Calculated properties

| Compound | Space group | System | Theory | Result |
|---|---|---|---|---|
| YNiAl3 | Pnma, #62 | (100) surface plane, top layer Y, then Al | r²SCAN | E_vac − EF 3.82 eV |
| sulvanite-type Cu3NbTe4 | - | - | r²SCAN | mean static relative permittivity εs 9.8; mean polar optical phonon energy 17 meV; average phonon energy 17 meV |